Simulation summary

Q: What does DFT (LDA) give for B1 YN (under biaxial strain of -0.8% in the (110) plane)?
A: The computed band gap Eg is 0.00 eV.
In experiments on unstrained YN (Fm-3m), the band gap is 1.5 eV.

Q: What does DFT-r2SCAN give for Sc3N2 [R-3m]?
A: The computed band gap Eg is 0.00 eV.

Q: What does r²SCAN+rVV10 give for GaCd2AgTe4 [I-42m]?
A: The computed band gap Eg is 0.96 eV.

Q: What does DFT-HSE06 give for PtHfLi4O6 [C2]?
A: The computed band gap Eg is 4.16 eV.

Task: estimate the HISS+SOC result for a sheet of Mo2STe3 [C2/m] (number of layers: 1).
Answer: computed band gap Eg 1.37 eV

Task: estimate the DFT-PBEsol result for ScK2SbTe3S [Pm] (-2.4% uniaxial strain parallel to [001]).
Answer: computed band gap Eg 1.40 eV

Task: estimate the DFT-PBEsol result for Pt5V [P4/mmm].
Answer: computed band gap Eg 0.00 eV

Task: estimate the GW (G₀W₀@r²SCAN) result for BeP2 [C2/c].
Answer: computed band gap Eg 1.79 eV

Q: What does optPBE-vdW give for NiPt2Fe [P4/mmm]?
A: The computed band gap Eg is 0.00 eV.

Task: estimate the DFT-HSE06 result for Ce4Tm11S22 [C2/m] (remark: 4f levels left out).
Answer: computed band gap Eg 0.00 eV

Task: estimate the DFT-PBEsol result for AlCu3Nb [Cmcm] (+1.5% uniaxial strain parallel to [001]).
Answer: computed band gap Eg 0.00 eV

Task: estimate the DFT-HSE06 result for AlAgGeSe4 [I-4].
Answer: computed band gap Eg 2.49 eV
When AlAgGeSe4 (phase not stated) is measured, the band gap is 2.02 eV.

Task: estimate the DFT-HSE06 result for LaB2O4F [Pbca].
Answer: computed band gap Eg 7.65 eV

Task: estimate the WC result for Fr2Tl2I3Br [Pm] (+2% uniaxial strain along [001]).
Answer: computed band gap Eg 2.92 eV

Q: What does r²SCAN+rVV10 give for C6H16Cl2N2O3 [P21]?
A: The computed band gap Eg is 5.17 eV.

Task: estimate the DFT-HSE06 result for Sn5In4Mg4 [I4/m].
Answer: computed band gap Eg 0.00 eV

Q: What does DFT-HSE06 give for Fe2P2O7 [C2/m]?
A: The computed band gap Eg is 3.76 eV.

Q: What does DFT-HSE06 give for Mg2VO3 [Fddd]?
A: The computed band gap Eg is 3.40 eV.

Q: What does DFT-r2SCAN give for Sc2Ti2SbAs [I4mm]?
A: The computed band gap Eg is 0.00 eV.

Q: What does r²SCAN+D3(BJ) give for Al2C [P63/mmc] (remark: doubtful: the gap is so narrow that the bands may be crossed or inverted)?
A: The computed band gap Eg is 0.06 eV.

Task: estimate the DFT-HSE06 result for HfPu2Rb2S6 [C2/m].
Answer: computed band gap Eg 2.34 eV

Task: estimate the DFT-HSE06 result for IrCaO4 [P2/c].
Answer: computed band gap Eg 2.09 eV

Q: What does DFT-HSE06 give for CdCu2GeSe2S2 [C2]?
A: The computed band gap Eg is 1.20 eV.

Task: estimate the DFT-HSE06 result for a (001) slab of Hf3Lu4O12 [P-1] (12.4 Å thick).
Answer: computed band gap Eg 4.75 eV